Ba3CaO4 [Cmmm, No. 65]; PBEsol; volume of the unit cell 302.9 Å³; number of formula units Z 2